Calculated properties

| compound | space group | functional | result |
|---|---|---|---|
| Mg₁₄HfZn | P6̄m2, no. 187 | DFT-r2SCAN | average QTAIM atomic volume of Mg 15.8 Å3; average QTAIM atomic volume of Hf 83.8 Å3; average QTAIM atomic volume of Zn 40.6 Å3 |
| La₃Zn₂Ge₄ | C2/m, no. 12 | DFT-r2SCAN | average QTAIM atomic volume of La 23.3 Å3; average QTAIM atomic volume of Zn 16.7 Å3; average QTAIM atomic volume of Ge 25.6 Å3 |
| CaCu | Pnma, no. 62 | DFT-r2SCAN | average QTAIM atomic volume of Ca 16.3 Å3; average QTAIM atomic volume of Cu 30.8 Å3 |
| NiPd₂Te₂ | Ibam, no. 72 | DFT-r2SCAN | average QTAIM atomic volume of Ni 11.8 Å3; average QTAIM atomic volume of Pd 17.6 Å3; average QTAIM atomic volume of Te 23.1 Å3 |
| Sc₂Pd₃ | Cmcm, no. 63 | DFT-r2SCAN | average QTAIM atomic volume of Sc 10.5 Å3; average QTAIM atomic volume of Pd 21.5 Å3 |
| YMgZn₁₀ | Pmmm, no. 47 | DFT-r2SCAN | average QTAIM atomic volume of Y 16.4 Å3; average QTAIM atomic volume of Mg 7.6 Å3; average QTAIM atomic volume of Zn 17.1 Å3 |
| Mg₆Cu₂Zn | Immm, no. 71 | DFT-r2SCAN | average QTAIM atomic volume of Mg 8.5 Å3; average QTAIM atomic volume of Cu 37.1 Å3; average QTAIM atomic volume of Zn 41.8 Å3 |
| Ag₄ICl₈ | C2/m, no. 12 | r2SCAN+rVV10 | average QTAIM atomic volume of Ag 18.4 Å3; average QTAIM atomic volume of I 28.5 Å3; average QTAIM atomic volume of Cl 28.2 Å3 |
| o-LiMnO₂ | - | r2SCAN+U | average QTAIM atomic volume of Li 3.0 Å3; average QTAIM atomic volume of Mn 7.8 Å3; average QTAIM atomic volume of O 13.0 Å3 |
| CaRuSn₄ | I4/mcm, no. 140 | DFT-r2SCAN | average QTAIM atomic volume of Ca 14.5 Å3; average QTAIM atomic volume of Ru 20.8 Å3; average QTAIM atomic volume of Sn 27.8 Å3 |
| RbI₃ | Pnma, no. 62 | r2SCAN+rVV10 | average QTAIM atomic volume of Rb 29.5 Å3; average QTAIM atomic volume of I 47.3 Å3 |